Computed values

We ran DFT (r2SCAN) on Eu2PdAuIn4 [Amm2] and found that its 5d-projected electron count per Au site in the occupied bands is 9.5, its occupied Au 5d band center relative to the Fermi level is -5.10 eV, its 5s-projected electron count per In site in the occupied bands is 1.1, its occupied In 5s band center relative to the Fermi level is -5.75 eV, its 5p-projected electron count per In site in the occupied bands is 2.1 and its occupied In 5p band center relative to the Fermi level is -2.70 eV.